DFT results

GGA-PBEsol gives PbFeBa2O6 (Fm-3m) (remark: not the ground state) a lowest optical phonon at the zone centre (negative if imaginary) of 43.94 cm⁻¹. r²SCAN predicts that TaCa2NO3 (Cmcm) (same cell size and shape as Sr2TaNO3) has a lowest optical phonon at the zone centre (negative if imaginary) of -163.6 cm⁻¹. MACE-MPA-0 (machine-learned potential) gives Al4AgMg (C2/m) a lowest optical phonon at the zone centre (negative if imaginary) of 72.99 cm⁻¹. MACE-MPA-0 (machine-learned potential) predicts that IrCoHf2La (Cmcm) has a lowest optical phonon at the zone centre (negative if imaginary) of 24.08 cm⁻¹.